First-principles data

r²SCAN gives Au3CoIn2 (P3m1, No. 156) (remark: another spin order may be lower) a total spin moment of 1.69 μB per formula unit.